{"compound": "Sn2HfTe6", "space_group": "C2/m", "method": "rVV10", "formation enthalpy [eV/atom]": -0.29}
{"compound": "BaMg2AgZn", "space_group": "I4mm", "method": "AM05", "formation enthalpy [eV/atom]": -0.14}
{"compound": "In3Al3P5Sb", "space_group": "P3m1", "method": "r2SCAN", "formation enthalpy [eV/atom]": -0.42}
{"compound": "Cs3SrSiS4I", "space_group": "P21/c", "method": "r2SCAN", "formation enthalpy [eV/atom]": -1.63}
{"compound": "BaSr2O3", "space_group": "Immm", "method": "PBEsol", "formation enthalpy [eV/atom]": -2.59}
{"compound": "CsKCl", "space_group": "R3m", "method": "vdW-DF3-opt2", "formation enthalpy [eV/atom]": -1.36}
{"compound": "Ba3Er2Cu2PtO10", "space_group": "C2/m", "method": "r2SCAN+U", "formation enthalpy [eV/atom]": -2.52}
{"compound": "ScCu3Ge2", "space_group": "C2/m", "method": "r2SCAN", "formation enthalpy [eV/atom]": -0.32}
{"compound": "Ti2V4In3C3", "space_group": "C2/c", "method": "r2SCAN", "formation enthalpy [eV/atom]": -0.56}
{"compound": "NiPd6Hg5", "space_group": "P4/nmm", "method": "r2SCAN", "formation enthalpy [eV/atom]": -0.17}
{"compound": "TiGe5", "space_group": "P21/m", "method": "r2SCAN", "formation enthalpy [eV/atom]": -0.13}
{"compound": "ThGeSe", "space_group": "I4/mmm", "method": "r2SCAN", "formation enthalpy [eV/atom]": -1.45}
{"compound": "Mn3PtN", "space_group": "P-4m2", "method": "PBEsol", "formation enthalpy [eV/atom]": -0.45}
{"compound": "ZrNi2In3", "space_group": "P6/mmm", "method": "r2SCAN", "formation enthalpy [eV/atom]": -0.06}
{"compound": "K4NiO4", "space_group": "P42/nmc", "method": "r2SCAN+U", "formation enthalpy [eV/atom]": -1.25}
{"compound": "Na2LiGaF6", "space_group": "P21/c", "method": "r2SCAN", "formation enthalpy [eV/atom]": -3.06}